Calculated properties

Crystal, Space group, System, Method, Maximum first-shell bond length around hydrogen [angstrom], Volumetric change [%]
C6H12AgN2O8, "P-1, #2", external pressure of 2 GPa, r2SCAN+D3(BJ), 1.091, -8.540